DFT results

formula; space group; method; states at the Fermi level [per eV per atom]
CaCuZn6; P4/mmm; r2SCAN; 0.38
La6CoPtIn2; P-1; r2SCAN; 0.74
Sr2Pd7ZnP3; I-4m2; r2SCAN; 0.39
La4Co3Cu; Pmm2; r2SCAN; 0.86
La2Rh3PdSn2; P3m1; r2SCAN; 0.52
EuYPb6; P4/mmm; r2SCAN; 0.65
Y5PdSb2; Pnma; r2SCAN+rVV10; 0.55
PdPtTe4; P2/m; r2SCAN+rVV10; 0.46